Simulation summary

[r²SCAN+rVV10] TeSe₅ [C2]: total spin moment = 0.00 μB per formula unit
[r²SCAN+SOC] VPd3 [Pm-3m] (remark: not the ground state; doubtful): total spin moment = 1.33 μB per formula unit
[r²SCAN+rVV10] CuSiF₆·4H₂O [P2₁/c]: total spin moment = 1.0 μB per formula unit
[HSE06 hybrid DFT] AgFe2SbTe4 [Ama2] (remark: not the ground state): total spin moment = 8.0 μB per formula unit